ScTiOsO6 in P42nm, no. 102 / r2SCAN+U / volume per atom 11 Å³ per atom
CaYPd2 in P4/mmm, no. 123 / r2SCAN meta-GGA / volume per atom 22 Å³ per atom
HfTi2Al in P4/mmm, no. 123 / r2SCAN meta-GGA / volume per atom 18 Å³ per atom
Ca2ScWO6 in C2/m / r2SCAN+U / volume per atom 12 Å³ per atom